Simulation summary

Formula & Symmetry & Theory & Result \\
\hline
La3Si6N11 & P4bm & r2SCAN, of the electrons alone, at long wavelengths & optical index n 2.264; n$_{max}$ − n$_{min}$ 0.074 \\
NbNi$_4$Pd & F$\bar{4}$3m, cubic & r2SCAN meta-GGA & G 115 GPa; Young's modulus E 295 GPa; Poisson's ratio 0.29; ρ 9.90 g/cm³; K 232 GPa; universal anisotropic index 0.03 \\
GaGeTe$_2$Y$_4$ & P2/m, monoclinic & r2SCAN+rVV10 & ω$_p$ 2.42 eV; √⟨v_F²⟩ 3.42 ×10⁵ m/s; resistivity–mean free path product (ρλ) 31.1 ×10⁻¹⁶ Ω m²; lowest Drude plasma frequency 1.64 eV; maximum plasma frequency 2.76 eV; ρ × λ (best axis) 24.7 ×10⁻¹⁶ Ω m² \\
Ge$_4$Mn$_2$O$_{12}$Zr & P4/nbm, tetragonal & r2SCAN+U & n-type DOS effective mass 0.40 m_e; CB effective density of states at room temperature 6.4e+18 cm^-3; gap to the next-higher conduction band in the same spin channel 0.45 eV; m$_h$* 13 m_e; m*$_{DOS}$,h 9.6 m_e; effective density of states at the valence band edge at room temperature 7.5e+20 cm^-3 \\
BaSrZn$_3$ & Cmcm, orthorhombic & r2SCAN+rVV10 & perceptual lightness L* 86; CIELAB red-green coordinate a* -1; CIELAB b* 9; C* 10 \\
RuS$_6$Ta$_3$ & P6$_3$22, hexagonal & HSE06 hybrid DFT & calculated E$_{gap}$ 0.00 eV \\
O$_8$Te$_3$Zr & Ia$\bar{3}$, cubic & HSE06+D3 & electronic part of the relative permittivity (ε$_{el}$) 4.22 \\
Pb2FeIrO8 & Cmmm & r2SCAN meta-GGA & principal EFG component V$_{zz}$ at the Pb site 8.37 ×10²¹ V/m²; asymmetry parameter η of the Pb EFG tensor 0.13; principal EFG component V$_{zz}$ at the Fe site 8.56 ×10²¹ V/m²; asymmetry parameter η of the Fe EFG tensor 0.82 \\
Al$_6$CoSi$_2$ & P$\bar{6}$2m, hexagonal & r2SCAN meta-GGA & elastic constant C$_{11}$ 217 GPa; elastic constant C$_{12}$ 77.6 GPa; elastic constant C$_{13}$ 42.6 GPa; elastic constant C$_{33}$ 187 GPa; elastic constant C$_{44}$ 60.3 GPa \\
cubic GaAs(110) covered by cubic GaP(110) & - & r2SCAN+rVV10 & work of separation 1.87 J/m2; distance between the closest film and substrate atoms 2.37 Å; interface dipole energy 0.09 eV \\
Ti2Ta2Nb3B4C4 & Immm & r2SCAN meta-GGA & bulk elastic modulus 282 GPa \\
Ag$_4$Ga$_2$Mg & Fddd, orthorhombic & r2SCAN meta-GGA & atomic volume 17.9 Å³ per atom \\